Q: What does DFT (r2SCAN) give for N on O's site next to a vacancy of Zn in wurtzite ZnO in P63mc (remark: N_O–v_Zn(+3) can rearrange into a lower defect; N_O–v_Zn can rearrange into a lower defect)?
A: The charge-state transition level (+/3+) referenced to the VBM is 0.17 eV.

Task: estimate the r²SCAN+rVV10 result for C26H34Ag2N10O6 in P-1.
Answer: Pugh's ductility index (B/G) 2.38, longitudinal elastic wave velocity (vl) 3.83 km/s, S-wave velocity VS 1.99 km/s, average speed of sound 2.23 km/s, θD 320 K and theoretical minimum κL 1.0 W/m-K

Q: What does r²SCAN+SOC give for HfHTeBr in R3m?
A: The SOC-induced valence-band spin splitting is 470 meV and the conduction-band spin splitting is 83 meV.

Task: estimate the DFT (LDA) result for CdHg2ZnS4 in Cm (-1.5% uniaxial strain along [100]).
Answer: strain energy Es 1.169 meV atom⁻¹ and applied uniaxial stress (σ > 0 for tension) -1.057 GPa

Task: estimate the HSE06+SOC result for electrons as charge carriers in Zn3CdSe4 in Amm2.
Answer: thermopower at 300 K for a doping level of 1e+18 cm⁻³ -238 μV/K, thermopower at 300 K for a doping level of 1e+19 cm⁻³ -84 μV/K and thermopower at 300 K for a doping level of 1e+20 cm⁻³ -22 μV/K

Q: What does DFT (r2SCAN) give for the 237Np Mössbauer spectrum of NpRb2I2Cl4 in I4/mmm?
A: The Np isomer shift relative to NpAl2 is -4 mm/s.

Task: estimate the DFT (r2SCAN) result for Rh6RuFe in P4/mmm.
Answer: shear modulus of elasticity 155 GPa, elastic modulus (E) 390 GPa, transverse contraction ratio 0.26, crystal density 11.8 g/cm^3, bulk modulus under hydrostatic loading 268 GPa and universal elastic anisotropy index 0.30

Task: estimate the DFT (r2SCAN) result for RhPdNi2Ge2 in P4mm.
Answer: ρλ figure of merit for c-axis transport 18.88 10⁻¹⁶ Ω m²